## SnSb2Te4 in R-3m, No. 166
vdW-DF-cx results
unit cell volume (hexagonal axes): 666.8 Å³
number of atoms in the cell: 21

## BaAuO2 in C2/m, No. 12
r2SCAN+D3(BJ)-ATM results
unit cell volume: 184.2 Å³
number of atoms in the cell: 8

## Pd3Au3Ag3In4Sn2 in R3, No. 146
HISS results
unit cell volume (hexagonal axes): 900.6 Å³
number of atoms in the cell: 45
volume per atom: 20.01 Å³

## Co2Ga2Se5 in P-3m1, No. 164
optB88-vdW results
unit cell volume (Z = 1): 194.2 Å³
volume per atom: 21.58 Å³

## La3CuO2S3 in Pnma, No. 62
MS2 results
unit cell volume: 682.2 Å³
number of formula units Z: 4

## Mn2AsTe in P-6m2
r2SCAN results
unit cell volume: 83.40 Å³
number of formula units Z: 1

## AuS2I in C2/m, No. 12
r2SCAN+D4 results
unit cell volume (8 atoms): 204.3 Å³
volume per atom: 25.54 Å³

## Mn2HF3 in P4_2/m, No. 84
r2SCAN results
unit cell volume: 289.9 Å³
number of formula units Z: 4
volume per atom: 12.08 Å³

## Tc5Co6Al in Cmmm, No. 65
r2SCAN results
unit cell volume (Z = 2): 305.5 Å³

## Ca2Rh2InSn3 in Cm
r2SCAN results
unit cell volume: 355.4 Å³
number of formula units Z: 2
volume per atom: 22.21 Å³

## TaAlCu4 in F-43m, No. 216
LDA results
unit cell volume (Z = 4): 300.6 Å³

## TiSn2O4 in P4_2/mbc, No. 135
r2SCAN+rVV10 results
unit cell volume: 424.5 Å³
number of atoms in the cell: 28

## LiGdO2 in Pnma, No. 62
r2SCAN results
unit cell volume (16 atoms): 206.7 Å³

## LaGeNbO6 in P-31c, No. 163
PBEsol results
unit cell volume: 235.9 Å³
number of formula units Z: 2
volume per atom: 13.11 Å³

## In2BPBi2 in I-4m2, No. 119
PBEsol results
unit cell volume: 328.0 Å³
number of atoms in the cell: 12

## Mg5SeS4 in R-3m, No. 166
r2SCAN results
unit cell volume (hexagonal axes, 30 atoms): 545.1 Å³
volume per atom: 18.17 Å³

## BaVO3 in Pm-3m
r2SCAN results
unit cell volume: 61.09 Å³
number of formula units Z: 1

## Cd3PBrI2 in Pm
PBEsol results
unit cell volume (7 atoms): 239.7 Å³

## K2Zn2W3O12 in C2, No. 5
r2SCAN results
unit cell volume: 744.8 Å³
number of atoms in the cell: 38

## sodium chloride (NaCl) in I4/mcm, No. 140
r2SCAN results
unit cell volume (Z = 8): 485.1 Å³

## LaCoO3 in R-3c
PBEsol results
unit cell volume (hexagonal axes, Z = 6): 323.8 Å³

## ScCuS2 in P-42_1m, No. 113
r2SCAN+D3(BJ) results
unit cell volume: 139.0 Å³
number of atoms in the cell: 8

## CoPt2AgAl4 in Pmmm, No. 47
HSE06 results
remark: doubtful: it relaxed to a cell whose proportions differ from the given one's by over 8%
unit cell volume (8 atoms): 114.2 Å³

## Zn2AgAl in F-43m, No. 216
rev-vdW-DF2 results
unit cell volume: 260.8 Å³
number of formula units Z: 4